DFT results

| compound | symmetry | system | theory | remark | result |
|---|---|---|---|---|---|
| P-3m1 ThCu2P2(0001) on P21/c La2Si2O7(001) | - | - | r2SCAN+rVV10 | - | work per unit area to separate the interface into two free surfaces 0.73 J/m2; shortest interatomic distance across the interface 2.01 angstrom; interface dipole -0.01 eV |
| Bi2AgSbS5 | Cmc21, #36 | - | r2SCAN+rVV10 | - | d_NN(Ag–S) 2.46 angstrom; d_NN(Sb–S) 2.47 angstrom; d_NN(Bi–S) 2.59 angstrom |
| C5H10N7NaO2 | P-1, #2 | (010) facet, top layer H, then O, from the bulk band edges | r2SCAN+rVV10 | - | surface electron affinity (EA) 1.70 eV |
| PtAgF6 | P-1, #2 | 300 K | DFT (r2SCAN) | - | lattice thermal conductivity (κ_l) along [100] 1.4 W/m·K; lattice thermal conductivity along the b axis 2.3 W/m·K; κ_L along c 2.2 W/m·K |
| MoW | Fd-3m, #227 | - | DFT (r2SCAN) | - | density 14.72 g/cm^3; energy relative to competing phases 7 meV per atom; atomisation energy per atom 6.80 eV per atom; density of states at the Fermi level 0.51 per eV per atom |
| HgBeO2 | P41212 | - | r2SCAN+rVV10 | - | magnetization M 0.00 Bohr magnetons per atom |
| In2CaGe | P4/mmm, #123 | - | DFT (r2SCAN) | - | interband contribution to ε_2 at 0.5 eV 37; interband contribution to ε_2 at 0.75 eV 29; interband contribution to ε_2 at 1 eV 29; interband contribution to ε_2 at 1.25 eV 27; interband contribution to ε_2 at 1.5 eV 24; interband contribution to ε_2 at 2 eV 16 |
| InRbS2 | C2/c, #15 | (110) facet, top layer 2 S, then In | r2SCAN+rVV10 | - | vertical relaxation of surface sulfur (negative towards the centre of the slab) 0.03 angstrom |
| Dy2OS2 | Pnma, #62 | - | DFT (r2SCAN) | - | principal component of the electric field gradient at the oxygen site -0.76 ×10²¹ V/m²; η of the EFG at O 0.41; magnitude of C_Q(O) 0.472 MHz; highest ν_NQR(O) 0.137 MHz |
| CdBeTe2 | I-42d | Te vacancy, in the growth that favours it most | r2SCAN+rVV10 with HSE06 band edges | further charges may be stable | defect formation energy ΔH_D,q (q = +2, E_F = E_V) 0.65 eV; defect formation energy ΔH_D,q (q = +1, E_F = E_V) 1.58 eV; defect formation energy ΔH_D,q (q = 0, E_F = E_V) 1.92 eV; defect formation energy ΔH_D,q (q = -1, E_F = E_V) 4.05 eV; defect formation energy ΔH_D,q (q = -2, E_F = E_V) 5.97 eV; defect formation energy ΔH_D,q (q = -3, E_F = E_V) 8.86 eV |
| Sn3VSe8 | P-3m1, #164 | ε_biax = -1.5% in the (0001) plane | rev-vdW-DF2 | - | average volume per atom 24.3 A^3/atom |
| NbW2Se4S2 | R3m | - | r2SCAN+rVV10 | - | ρλ figure of merit along the worst transport axis 664 ×10⁻¹⁶ Ω m² |
| stannite-type CdCu2GeTe4 | - | germanium vacancy (V_Ge) | r2SCAN+rVV10 with HSE06 band edges | further charges may be stable | no-phonon line energy for hole trapping by the defect in charge state +1 0.38 eV; relaxation energy for hole capture in charge state +1 0.18 eV; ⟨ħω⟩ (h⁺ capture, initial q = +1) 11 meV; lower bound to the Huang-Rhys S factor for hole capture at a centre in charge state +1 16.1; classical energy barrier for hole capture by multiphonon emission at charge +1 0.06 eV |
| MoOBr4 | I4 | N substituting for O, 1 in 5 | PBEsol+DMFT | - | largest lasting magnetic moment of any d shell in the paramagnetic regime 0.066 μ_B; maximum equal-time d-shell moment 1.702 μ_B |
| CsCuPSe3 | P21/c | - | r2SCAN+rVV10 | - | electron effective mass for density of states calculations 1.0 mₑ; effective conduction band density of states (300 K) 2.6e+19 per cm³; energy of the next conduction band above the lowest one 0.10 eV; effective mass of a hole (m*_h) 1.6 mₑ; hole density-of-states effective mass 1.4 mₑ; effective density of states at the valence band edge at room temperature 4.3e+19 per cm³ |
| a-(In2O3)0.396(SnO2)0.507(Ga2O3)0.097 | - | - | r2SCAN+rVV10 | a learned potential made the glass | harmonic heat capacity at 100 K 0.165 J g⁻¹ K⁻¹; harmonic heat capacity at 150 K 0.241 J g⁻¹ K⁻¹; harmonic heat capacity at 200 K 0.300 J g⁻¹ K⁻¹; harmonic heat capacity at 250 K 0.344 J g⁻¹ K⁻¹; harmonic heat capacity at room temperature 0.375 J g⁻¹ K⁻¹; harmonic heat capacity at 400 K 0.415 J g⁻¹ K⁻¹ |